DFT results

r2SCAN meta-GGA run on AlZn₁₇Ca (space group #160) finished: E above hull = 83 meV/atom, cohesive energy (E_coh) = 1.67 eV/atom, total density of states (TDOS) at EF = 0.28 per eV per atom, band-structure Sommerfeld coefficient γ_band = 12.7 mJ/(mol K²), theoretical density = 6.62 g/cm³
r2SCAN meta-GGA run on PdIrZr₆ (space group #139) finished: E above hull = 43 meV/atom, cohesive energy (E_coh) = 6.10 eV/atom, total density of states (TDOS) at EF = 0.87 per eV per atom, band-structure Sommerfeld coefficient γ_band = 16.32 mJ/(mol K²), theoretical density = 8.56 g/cm³, formation energy with SOC = -0.425 eV/atom